First-principles data

| compound | symmetry | theory | g(EF) [per eV per atom] |
|---|---|---|---|
| EuAuAl | Pnma | r2SCAN | 0.57 |
| Cu₅Au₂Zn₅ | C2/m | r2SCAN | 0.26 |
| Cu7Zn4Ge | P-1 | r2SCAN | 0.24 |
| Rh₂FeSi | P4/mmm | r2SCAN | 0.43 |
| Y₆C₂OS₃ | C2/m | r2SCAN | 0.26 |
| NaAg₃Cl₆ | Cmmm | r2SCAN+rVV10 | 0.32 |
| Ag₂NiO₂ | C2/m | r2SCAN | 0.32 |
| Hf₂NiCu₃ | P4mm | r2SCAN | 0.31 |
| La₃PtSi₂ | Pnma | r2SCAN | 0.46 |
| Y₃Cu₂Au | P3̄m1 | r2SCAN | 0.50 |
| TaNb6Ga | Pm-3 | r2SCAN | 0.74 |
| ZrRhIn₂ | Cmcm | r2SCAN | 0.26 |